Computed values

Q: What does DFT-r2SCAN give for HfZn2In (P4/mmm)?
A: The modulus of the zinc nuclear quadrupole coupling e²Qq/h is 15.5 MHz, the max. NQR freq. (Zn) is 4.63 MHz, the electric field gradient V_zz at In is 15.3 ×10²¹ V/m², the EFG asymmetry parameter η at the In site is 0.00, the modulus of the indium nuclear quadrupole coupling e²Qq/h is 285 MHz and the max. NQR freq. (In) is 47.5 MHz.

Task: estimate the r2SCAN+rVV10 result for ZrW2O7 (P63mc, no. 186).
Answer: ΔE_f -2.47 eV/atom

Q: What does DFT-r2SCAN give for La3Ir2Pd2Ge4 (Immm, no. 71)?
A: The absorption cross section per unit volume of a small sphere in water from 400 to 700 nm is 15 μm²/μm³ and the absorption cross section per unit volume of a small sphere in water from 700 to 1350 nm is 6.2 μm²/μm³.

Q: What does r2SCAN with HSE06 band edges give for a N substitutional on O (N_O) in Y4Hf3O12 (P-1, no. 2) (site 2i at 0.48 0.12 0.41, in the growth that favours it most)?
A: The defect formation energy at the valence band maximum (q = +3) is -2.66 eV, the defect formation energy at the valence band maximum (q = +2) is -1.70 eV and the defect formation energy at the valence band maximum (q = -1) is 4.20 eV.

Task: estimate the DFT-HSE06 result for double perovskite LiLa2NbO6.
Answer: calculated minimum direct band gap 5.16 eV

Task: estimate the DFT-r2SCAN result for Hf2PdAu3 (P4mm, no. 99).
Answer: cell volume per atom 17.9 Å³/atom

Task: estimate the r2SCAN+rVV10 result for LiTlHPO3 (C2).
Answer: CB effective mass m_n* within the layers 1.6 m_0, electron density-of-states effective mass 4.6 m_0, CB effective density of states at 300 K 2.5e+20 per cm³, energy distance from the lowest conduction band to the next 0.32 eV, hole effective mass m_h* 2.5 m_0 and effective hole mass in the layer plane 1.9 m_0

Task: estimate the DFT-r2SCAN result for AlRh2O6 (P42/mnm, no. 136).
Answer: Al 3p projected DOS at the Fermi level (states/eV per Al atom) 0.013, Rh 4d projected DOS at the Fermi level (states/eV per Rh atom) 0.64 and O 2p projected DOS at the Fermi level (states/eV per O atom) 0.25

Q: What does DFT-HSE06 give for L12 Fe3Ge (remark: doubtful: it includes the strain energy of another functional's geometry)?
A: The ΔE_f is -0.06 eV/atom.

Task: estimate the r2SCAN+rVV10 result for Sb–Te glass (10 at.% Sb and 90 at.% Te) (remark: a learned potential made the glass).
Answer: harmonic phonon specific heat at 500 K 0.195 kJ/(kg K) and harmonic phonon specific heat at 600 K 0.195 kJ/(kg K)

Q: What does DFT-r2SCAN give for YPd9Ag2 (P4/mmm, no. 123)?
A: The reflectivity at 450 nm is 53 %, the reflectivity at 550 nm is 56 %, the reflectivity at 633 nm is 62 % and the reflectivity at 650 nm is 63 %.

Task: estimate the r2SCAN+rVV10 result for ZnGa2S4 (C2/m, no. 12).
Answer: cell volume per atom 20.2 Å³/atom